Cu$_3$AgRh$_2$ in P4/mmm, No. 123 / r2SCAN meta-GGA (remark: another spin order may be lower) / magnetic moment: 1.67 μB per formula unit
Ti$_6$BaO$_{13}$ in C2/m, No. 12 / r²SCANh / magnetic moment: 0.00 μB/formula unit